First-principles data

## monoclinic Te2O2SeS in Pm, monoclinic
rev-vdW-DF2 results
remark: doubtful: it relaxed to a cell whose proportions differ from the given one's by over 8%; without LO-TO splitting
highest-frequency Γ mode without LO–TO splitting: 570 cm-1

## tetragonal BaCe2CoS5 in I4/mcm, tetragonal
DFT (r2SCAN) results
Ba 5p electron count per atom (filled states): 6.0
band center ε_5p − E_VBM of occupied Ba states: -13.38 eV
Ce 5d electron count per atom (filled states): 1.8
Ce 4f electron count per atom (filled states): 1.2
band center ε_4f − E_VBM of occupied Ce states: -0.33 eV
Co 3d electron count per atom (filled states): 7.4

## tetragonal ScIrPt2 in P4/mmm, tetragonal
DFT (r2SCAN) results
remark: metallic, and in good metals electrons carry most of the heat
B/G: 1.85
vl: 4.90 km s⁻¹
transverse acoustic velocity: 2.75 km s⁻¹
vm: 3.06 km s⁻¹
Debye temperature: 365 K
minimum lattice contribution to the thermal conductivity: 0.93 W/mK

## tetragonal ZnGeN2 (zinc germanium nitride) in P-4m2, tetragonal, temperature: 300, grain: 20
DFT (r2SCAN) results
lattice thermal conductivity κL in the c direction at 300 K from the phonon BTE with the r2SCAN functional: 63.48 W/mK

## monoclinic Sr2Sb2O2Te3 in C2/m, monoclinic
r2SCAN+rVV10 results
modulus of rigidity (G): 20.4 GPa
tensile modulus: 52.0 GPa
Poisson's ratio σ: 0.27
theoretical density: 5.71 g/cc
bulk modulus: 36.5 GPa
universal anisotropy index A^U: 0.94

## monoclinic Na2BaMo2O8(30-1) surface in C2/c, monoclinic
DFT (r2SCAN) results
remark: perhaps lowered by a distortion
surface energy per unit area: 0.3 J/m^2

## hexagonal BaIrGa in P6_3/mmc, hexagonal
DFT (r2SCAN) results
bare intraband plasma frequency ħω_p: 3.65 eV
smallest principal value of unscreened ħω_p: 2.94 eV
ħω of the lowest plasmon: 10.75 eV
solar energy absorption of an opaque layer: 46 %
visible transmittance T_vis at a film thickness of 10 nm: 21 %
width of the energy range where the principal components of Re ε differ in sign: 0.00 eV

## monoclinic KCdB3O6 in C2/c, monoclinic
hybrid DFT (HSE06) results
calculated min. direct gap: 5.64 eV
calculated band gap with SOC: 5.57 eV

## orthorhombic NbO2I in Pnma, orthorhombic
HSE06 + SOC results
undoped Seebeck coefficient α at 900 K (scattering rate ∝ DOS): -438 uV/K

## RaMgCr2O8 in P-3m1
r2SCAN shifted to the HSE06 gap results
RI at 589 nm (polarization ⊥ c): 2.03
refractive index nc at 589 nm: 2.00

## tetragonal ScAuGa2 in P4/mmm, tetragonal
DFT (r2SCAN) results
modulus of rigidity (G): 49.1 GPa
tensile modulus: 127 GPa
Poisson's ratio σ: 0.29
theoretical density: 9.14 g/cc
bulk modulus: 103 GPa
universal anisotropy index A^U: 0.07

## Y5Hf3N8 in R-3m
DFT (r2SCAN) results
shortest Hf–N bond length: 2.28 Å
shortest Y–N bond length: 2.37 Å